DFT results

| Formula | Symmetry | Method | Remark | Result |
|---|---|---|---|---|
| ε-bismuth sesquioxide | - | CHGNet 0.3.0 (machine-learned potential) | doubtful: it relaxed to a cell whose proportions differ from the given one's by over 8% | conventional cell volume 403.2 Å³; number of formula units Z 4; volume per atom 20.16 Å³ |
| Sr₄Sb₂S | I4/mmm | PBEsol | - | conventional cell volume (Z = 2) 501.2 Å³; volume per atom 35.80 Å³ |
| Hf₃ZrO₈ | I4̄2m | r2SCAN | - | conventional cell volume (24 atoms) 267.6 Å³; volume per atom 11.15 Å³ |
| AuCu I | - | MS2 | - | conventional cell volume (2 atoms) 28.54 Å³ |